Calculated properties

- SrCu2GaAl (space group P4/nmm, No. 129): DFT (r2SCAN) ε″ (interband, 0.5 eV) 74, ε″ (interband, 0.75 eV) 51, ε″ (interband, 1 eV) 31, ε″ (interband, 1.25 eV) 27, ε″ (interband, 1.5 eV) 23, ε″ (interband, 2 eV) 11
- SrPd3Al2 (space group P6/mmm, No. 191): DFT (r2SCAN) ε″ (interband, 0.5 eV) 47, ε″ (interband, 0.75 eV) 36, ε″ (interband, 1 eV) 37, ε″ (interband, 1.25 eV) 34, ε″ (interband, 1.5 eV) 19, ε″ (interband, 2 eV) 10
- MgFe2P2 (space group I4/mmm, No. 139): DFT (r2SCAN) ε″ (interband, 0.5 eV) 49, ε″ (interband, 0.75 eV) 32, ε″ (interband, 1 eV) 21, ε″ (interband, 1.25 eV) 17, ε″ (interband, 1.5 eV) 19, ε″ (interband, 2 eV) 15
- HfZrPdAu (space group P4mm, No. 99): DFT (r2SCAN) ε″ (interband, 3 eV) 17, ε″ (interband, 5 eV) 10